DFT results

- BaMg2(PO4)2 in R-3: r²SCAN density ρ 3.97 g cm⁻³, decomposition energy (negative if stable) -12 meV per atom, cohesive energy per atom 5.66 eV atom⁻¹
- Cr(SO4)Cl in C2/c: r2SCAN+U density ρ 3.20 g cm⁻³
- copper monoxide in I4/mmm, no spin: GGA-PBE density ρ 5.56 g cm⁻³, cohesive energy per atom 3.73 eV atom⁻¹, DOS at the Fermi level 0.66 per eV per atom [experiment: CuO (C2/c): density 6.5 g/cm³ (298 K), cohesive energy 744.8 kJ/mol (298.15 K, atomisation enthalpy at 298 K)]
- BiZnS2Cl in Pnma: r²SCAN density ρ 5.72 g cm⁻³, decomposition energy (negative if stable) 80 meV per atom, cohesive energy per atom 2.97 eV atom⁻¹
- FeS2O6F2 in P-1: r2SCAN+U density ρ 2.74 g cm⁻³, decomposition energy (negative if stable) -24 meV per atom
- V5As3 in Pnma, no spin: r2SCAN+rVV10 density ρ 7.10 g cm⁻³, cohesive energy per atom 4.76 eV atom⁻¹, DOS at the Fermi level 0.597 per eV per atom
- Mg3Rh4As in Im-3m: r²SCAN density ρ 8.20 g cm⁻³, decomposition energy (negative if stable) -3 meV per atom, cohesive energy per atom 4.32 eV atom⁻¹, DOS at the Fermi level 0.24 per eV per atom
- NaAlTe2 in Pna21: r²SCAN density ρ 3.68 g cm⁻³, decomposition energy (negative if stable) 10 meV per atom, cohesive energy per atom 3.13 eV atom⁻¹
- LaRh2B in Cmcm: r²SCAN density ρ 8.98 g cm⁻³, cohesive energy per atom 6.01 eV atom⁻¹, DOS at the Fermi level 0.18 per eV per atom
- LiYRh3Ir in R3m: r²SCAN density ρ 9.95 g cm⁻³, decomposition energy (negative if stable) 29 meV per atom, cohesive energy per atom 5.31 eV atom⁻¹, DOS at the Fermi level 0.79 per eV per atom
- V2GeC MAX phase: r²SCAN density ρ 6.60 g cm⁻³, decomposition energy (negative if stable) -34 meV per atom, cohesive energy per atom 5.75 eV atom⁻¹, DOS at the Fermi level 0.62 per eV per atom [experiment: density 6.49 g/cm³ (theoretical density from lattice parameters)]
- PbLa2Se4 in I-42d: r2SCAN+rVV10 density ρ 7.04 g cm⁻³, decomposition energy (negative if stable) 9 meV per atom, cohesive energy per atom 5.06 eV atom⁻¹
- P2O2NH7 in P1: r2SCAN+D4 density ρ 1.40 g cm⁻³, decomposition energy (negative if stable) 105 meV per atom
- cupric telluride in P63/mmc: r2SCAN+rVV10 density ρ 7.86 g cm⁻³, cohesive energy per atom 3.31 eV atom⁻¹, DOS at the Fermi level 0.472 per eV per atom [experiment: CuTe (Pmmn): cohesive energy 578 kJ/mol (heats of formation); CuTe (orthorhombic, Pmmn): density 7.09 g/cm³ (298 K)]
- YBiO2Te in I4mm: r²SCAN density ρ 7.71 g cm⁻³, decomposition energy (negative if stable) 145 meV per atom, cohesive energy per atom 4.97 eV atom⁻¹
- HoTa3WC5 in P63mc: GGA-PBE density ρ 13.50 g cm⁻³, decomposition energy (negative if stable) 75 meV per atom, DOS at the Fermi level 0.26 per eV per atom
- K2NiCl5 in P4/mmm: r2SCAN+U+rVV10 density ρ 2.47 g cm⁻³, decomposition energy (negative if stable) 78 meV per atom
- ZrGeSb in P4/nmm: r²SCAN density ρ 7.46 g cm⁻³, cohesive energy per atom 4.69 eV atom⁻¹, DOS at the Fermi level 0.32 per eV per atom
- YPd2Ga2 in I4/mmm: r²SCAN density ρ 8.06 g cm⁻³, cohesive energy per atom 4.42 eV atom⁻¹, DOS at the Fermi level 0.65 per eV per atom
- Th3AlSi3H2 in P-62m: r²SCAN density ρ 7.35 g cm⁻³, decomposition energy (negative if stable) 69 meV per atom, cohesive energy per atom 5.06 eV atom⁻¹, DOS at the Fermi level 0.37 per eV per atom
- RbFeZnP2 in I-4m2: r²SCAN density ρ 4.07 g cm⁻³, decomposition energy (negative if stable) 46 meV per atom, cohesive energy per atom 3.20 eV atom⁻¹
- Ba2Sr5I12 in P-3m1: r²SCAN density ρ 3.85 g cm⁻³, decomposition energy (negative if stable) 61 meV per atom, cohesive energy per atom 3.31 eV atom⁻¹, DOS at the Fermi level 0.11 per eV per atom
- RbCu3Cl4 in C2: r2SCAN+rVV10 density ρ 3.74 g cm⁻³, cohesive energy per atom 3.33 eV atom⁻¹
- ScInN2 in P-4m2: GGA-PBEsol density ρ 5.284 g cm⁻³, ⟨dNN⟩ 2.107 Å, unit cell dimension a 3.494 Å, c 4.835 Å, average of the 4 shortest interatomic distances from the In site 2.162 Å
- CdZnS2 in P-4m2: r²SCAN density ρ 4.50 g cm⁻³, decomposition energy (negative if stable) 20 meV per atom, cohesive energy per atom 2.99 eV atom⁻¹
- Th2HfTe6 in P-31m: r2SCAN+rVV10 density ρ 7.03 g cm⁻³, cohesive energy per atom 5.02 eV atom⁻¹
- Cu2GaAlS4 in I-4: r2SCAN+rVV10 density ρ 4.00 g cm⁻³, decomposition energy (negative if stable) 1 meV per atom, cohesive energy per atom 4.26 eV atom⁻¹
- La3Hg4Ge in I4/mcm: r²SCAN density ρ 9.69 g cm⁻³, decomposition energy (negative if stable) 24 meV per atom, cohesive energy per atom 2.84 eV atom⁻¹, DOS at the Fermi level 0.97 per eV per atom
- Ni3AlSi in Pnma: GGA-PBE density ρ 6.22 g cm⁻³, decomposition energy (negative if stable) 77 meV per atom, cohesive energy per atom 4.97 eV atom⁻¹, DOS at the Fermi level 0.51 per eV per atom
- CuZrTaSe5 in Cmc21: r2SCAN+rVV10 density ρ 6.36 g cm⁻³, cohesive energy per atom 4.99 eV atom⁻¹, DOS at the Fermi level 0.117 per eV per atom
- IrZnB in Fdd2: GGA-PBE density ρ 11.75 g cm⁻³, decomposition energy (negative if stable) 128 meV per atom, cohesive energy per atom 5.04 eV atom⁻¹, DOS at the Fermi level 0.26 per eV per atom
- KCuSe in P63/mmc: GGA-PBE density ρ 4.01 g cm⁻³, cohesive energy per atom 3.02 eV atom⁻¹